Computed values

Calculations on BiNiNO (P4/nmm, No. 129) (under 12 GPa pressure) with PBEsol+DMFT yield a coefficient of the T-linear term in the electronic heat capacity of 2.268 mJ/(mol K²).

With PBEsol+DMFT, we obtain for Co$_6$TaHfSc$_4$ (I4/mmm, No. 139) a coefficient of the T-linear term in the electronic heat capacity of 49.63 mJ/(mol K²).

With PBEsol+DMFT, we obtain for NbCaP (P4/nmm, No. 129) (constrained to the CaZrP lattice) a coefficient of the T-linear term in the electronic heat capacity of 7.596 mJ/(mol K²).

With PBEsol+DMFT, we obtain for Ni$_5$SiAs (P4/mmm, No. 123) a coefficient of the T-linear term in the electronic heat capacity of 12.278 mJ/(mol K²).

With PBEsol+DMFT, we obtain for TiTe$_2$ (P6$_3$mc, No. 186) a coefficient of the T-linear term in the electronic heat capacity of 4.608 mJ/(mol K²).

With PBEsol+DMFT, we obtain for Ni$_2$AuCuCo (P4mm, No. 99) a coefficient of the T-linear term in the electronic heat capacity of 88.40 mJ/(mol K²).

Calculations on SnRu$_2$Ba (R-3m, No. 166) with PBEsol+DMFT yield a coefficient of the T-linear term in the electronic heat capacity of 16.308 mJ/(mol K²).

Calculations on Fe3GaZn2 (P6/mmm) with PBEsol+DMFT (remark: not the ground state) yield a coefficient of the T-linear term in the electronic heat capacity of 115.92 mJ/(mol K²).

Calculations on Ni5Al3 (Cmmm) (-1% biaxial strain in the (100) plane) with PBEsol+DMFT yield a coefficient of the T-linear term in the electronic heat capacity of 10.704 mJ/(mol K²).

With PBEsol+DMFT, we obtain for Sc2Ru (P4/mmm) a coefficient of the T-linear term in the electronic heat capacity of 8.034 mJ/(mol K²).

Calculations on AlTi$_3$ (Pm-3n, No. 223) with PBEsol+DMFT yield a coefficient of the T-linear term in the electronic heat capacity of 16.876 mJ/(mol K²).

Calculations on IrNb (P2$_1$/m, No. 11) with PBEsol+DMFT yield a coefficient of the T-linear term in the electronic heat capacity of 3.392 mJ/(mol K²).

Calculations on Ni$_2$La$_3$N$_6$ (I4/mmm, No. 139) with PBEsol+DMFT yield a coefficient of the T-linear term in the electronic heat capacity of 9.66 mJ/(mol K²).

Calculations on Ga$_5$RhLa (P4/mmm, No. 123) with PBEsol+DMFT yield a coefficient of the T-linear term in the electronic heat capacity of 4.935 mJ/(mol K²).

With PBEsol+DMFT, we obtain for TiF (R-3m, No. 166) a coefficient of the T-linear term in the electronic heat capacity of 1.626 mJ/(mol K²).

Calculations on the (110) surface of Ti2TaZn (P4/mmm) (4.5 Å film) with PBEsol+DMFT yield a coefficient of the T-linear term in the electronic heat capacity of 15.104 mJ/(mol K²).

Calculations on Ti$_2$NbO$_6$ (P4$_2$/mnm, No. 136) with PBEsol+DMFT yield a coefficient of the T-linear term in the electronic heat capacity of 21.177 mJ/(mol K²).

Calculations on PtMo$_7$ (P4/mmm, No. 123) with PBEsol+DMFT yield a coefficient of the T-linear term in the electronic heat capacity of 24.304 mJ/(mol K²).

With PBEsol+DMFT, we obtain for AlNiPdTi (F-43m, No. 216) a coefficient of the T-linear term in the electronic heat capacity of 10.012 mJ/(mol K²).

Calculations on RuNi (P4/nmm) with PBEsol+DMFT yield a coefficient of the T-linear term in the electronic heat capacity of 8.140 mJ/(mol K²).

Calculations on Nb2CS2 (R-3m) (-1.6% uniaxial strain along [11-20]) with PBEsol+DMFT yield a coefficient of the T-linear term in the electronic heat capacity of 3.595 mJ/(mol K²).

Calculations on Co$_5$NiGe$_3$ (P6$_3$/mcm, No. 193) with PBEsol+DMFT yield a coefficient of the T-linear term in the electronic heat capacity of 45.990 mJ/(mol K²).

With PBEsol+DMFT, we obtain for Ni$_4$Ir (I4/m, No. 87) a coefficient of the T-linear term in the electronic heat capacity of 36.150 mJ/(mol K²).

With PBEsol+DMFT, we obtain for GaVHf (P4/nmm, No. 129) a coefficient of the T-linear term in the electronic heat capacity of 7.908 mJ/(mol K²).